Simulation summary

At the r²SCAN level, Tm3Fe2Ge3 (Cmcm, #63) shows an average partial charge on thulium by Bader partitioning of 1.50 e, an average partial charge on iron by Bader partitioning of -0.25 e and an average partial charge on germanium by Bader partitioning of -1.33 e.

According to r²SCAN+rVV10, C13H11AgClN3 (P-1) has an average partial charge on silver by Bader partitioning of 0.46 e, an average partial charge on carbon by Bader partitioning of 0.26 e, an average partial charge on nitrogen by Bader partitioning of -1.33 e, an average partial charge on hydrogen by Bader partitioning of 0.08 e and an average partial charge on chlorine by Bader partitioning of -0.67 e.

At the r²SCAN level, EuZn (Pm-3m, #221) shows an average partial charge on europium by Bader partitioning of 1.09 e and an average partial charge on zinc by Bader partitioning of -1.09 e.

According to r²SCAN, HfNb3V8 (P3m1, #156) has an average partial charge on hafnium by Bader partitioning of 1.08 e, an average partial charge on niobium by Bader partitioning of 0.31 e and an average partial charge on vanadium by Bader partitioning of -0.25 e.

At the r²SCAN level, CaLaAu2Zn2 (P-3m1, #164) shows an average partial charge on calcium by Bader partitioning of 1.41 e, an average partial charge on lanthanum by Bader partitioning of 1.58 e, an average partial charge on gold by Bader partitioning of -1.39 e and an average partial charge on zinc by Bader partitioning of -0.11 e.

At the r²SCAN level, Ba2MgIn (Fm-3m, #225) shows an average partial charge on barium by Bader partitioning of 1.02 e, an average partial charge on magnesium by Bader partitioning of -0.51 e and an average partial charge on indium by Bader partitioning of -1.54 e.

At the r²SCAN level, La2ThRe2N6 (I4/mmm) shows an average partial charge on lanthanum by Bader partitioning of 1.89 e, an average partial charge on thorium by Bader partitioning of 2.31 e, an average partial charge on rhenium by Bader partitioning of 1.60 e and an average partial charge on nitrogen by Bader partitioning of -1.55 e.

According to r²SCAN, Mg2ZnSnF8 (Cmmm, #65) has an average partial charge on magnesium by Bader partitioning of 1.80 e, an average partial charge on zinc by Bader partitioning of 1.52 e, an average partial charge on tin by Bader partitioning of 1.69 e and an average partial charge on fluorine by Bader partitioning of -0.85 e.

At the r²SCAN level, CeRu2CP (Cmcm, #63) shows an average partial charge on cerium by Bader partitioning of 1.65 e, an average partial charge on ruthenium by Bader partitioning of 0.03 e, an average partial charge on carbon by Bader partitioning of -1.11 e and an average partial charge on phosphorus by Bader partitioning of -0.61 e.

At the r²SCAN level, Ti3SbN (Cmcm, #63) shows an average partial charge on titanium by Bader partitioning of 1.19 e, an average partial charge on antimony by Bader partitioning of -1.61 e and an average partial charge on nitrogen by Bader partitioning of -1.96 e.

At the r²SCAN+rVV10 level, C4H6O7Sr (P2_1, #4) shows an average partial charge on strontium by Bader partitioning of 1.70 e, an average partial charge on hydrogen by Bader partitioning of 0.44 e, an average partial charge on carbon by Bader partitioning of 1.13 e and an average partial charge on oxygen by Bader partitioning of -1.27 e.

At the r²SCAN level, Mg2NbIr3 (Cmmm, #65) shows an average partial charge on magnesium by Bader partitioning of 1.62 e, an average partial charge on niobium by Bader partitioning of 1.60 e and an average partial charge on iridium by Bader partitioning of -1.61 e.

At the r²SCAN level, La2Pt3CuSi4 (P-4m2, #115) shows an average partial charge on lanthanum by Bader partitioning of 1.61 e, an average partial charge on platinum by Bader partitioning of -1.77 e, an average partial charge on copper by Bader partitioning of -0.16 e and an average partial charge on silicon by Bader partitioning of 0.56 e.

At the r²SCAN level, Ce2SbS5Br (P2_1/c, #14) shows an average partial charge on cerium by Bader partitioning of 1.93 e, an average partial charge on antimony by Bader partitioning of 1.21 e, an average partial charge on sulfur by Bader partitioning of -0.88 e and an average partial charge on bromine by Bader partitioning of -0.69 e.

At the r²SCAN+rVV10 level, C20H14Cl2N2 (P-1, #2) shows an average partial charge on carbon by Bader partitioning of 0.10 e, an average partial charge on hydrogen by Bader partitioning of 0.07 e, an average partial charge on nitrogen by Bader partitioning of -1.28 e and an average partial charge on chlorine by Bader partitioning of -0.25 e.

At the r²SCAN+rVV10 level, Sn6AsTe3S2 (C2/m, #12) shows an average partial charge on tin by Bader partitioning of 0.81 e, an average partial charge on arsenic by Bader partitioning of -0.84 e, an average partial charge on tellurium by Bader partitioning of -0.66 e and an average partial charge on sulfur by Bader partitioning of -1.01 e.

According to r²SCAN+U, CoTi2O2(PO4)2 (P21/c) has an average partial charge on cobalt by Bader partitioning of 1.48 e, an average partial charge on titanium by Bader partitioning of 2.42 e, an average partial charge on phosphorus by Bader partitioning of 3.91 e and an average partial charge on oxygen by Bader partitioning of -1.41 e.

According to r²SCAN, CaRhIrAs2 (I-4m2, #119) has an average partial charge on calcium by Bader partitioning of 1.45 e, an average partial charge on rhodium by Bader partitioning of -0.26 e, an average partial charge on iridium by Bader partitioning of -0.58 e and an average partial charge on arsenic by Bader partitioning of -0.30 e.

At the r²SCAN+U level, PuNbO6 (R-3, #148) shows an average partial charge on plutonium by Bader partitioning of 2.88 e, an average partial charge on niobium by Bader partitioning of 2.92 e and an average partial charge on oxygen by Bader partitioning of -0.97 e.

According to r²SCAN, KGa3 (I-4m2, #119) has an average partial charge on potassium by Bader partitioning of 0.76 e and an average partial charge on gallium by Bader partitioning of -0.25 e.

At the r²SCAN level, Sr3Mg2In3 (Cmcm, #63) shows an average partial charge on strontium by Bader partitioning of 1.30 e, an average partial charge on magnesium by Bader partitioning of 1.10 e and an average partial charge on indium by Bader partitioning of -2.04 e.

According to r²SCAN, ZrNiZnIn (F-43m, #216) has an average partial charge on zirconium by Bader partitioning of 1.36 e, an average partial charge on nickel by Bader partitioning of -0.88 e, an average partial charge on zinc by Bader partitioning of -0.42 e and an average partial charge on indium by Bader partitioning of -0.06 e.

At the r²SCAN level, Y2Ni2In (Cmmm, #65) shows an average partial charge on yttrium by Bader partitioning of 1.59 e, an average partial charge on nickel by Bader partitioning of -1.10 e and an average partial charge on indium by Bader partitioning of -0.97 e.

At the r²SCAN+rVV10 level, C8H24F6N2Tc (R-3, #148) shows an average partial charge on nitrogen by Bader partitioning of -1.05 e, an average partial charge on hydrogen by Bader partitioning of 0.10 e, an average partial charge on technetium by Bader partitioning of 2.40 e, an average partial charge on carbon by Bader partitioning of 0.21 e and an average partial charge on fluorine by Bader partitioning of -0.71 e.